Simulation summary

Calculations on interstitial H in SrSmCuS3 (Pnma) with the study of a defect in HSE06 (with r2SCAN's lattice and size correction) (remark: 4f levels left out) yield a HSE06 defect acceptor level above the VBM of 1.72 eV, a deepest defect level from the nearest band edge (HSE06) of 0.47 eV, a HSE06 donor ionisation energy of interstitial hydrogen (level below EC) of 0.47 eV and a HSE06 defect formation energy of interstitial hydrogen in the +1 charge state (Fermi level at the VBM, H₂ gas reservoir) of 0.21 eV.

Calculations on a Cr-for-Mo substitution in MoS₂ (P6₃/mmc) with the study of a defect in HSE06 (with r2SCAN+rVV10's lattice and size correction) yield a HSE06 defect acceptor level above the VBM of 0.62 eV and a deepest defect level from the nearest band edge (HSE06) of 0.62 eV.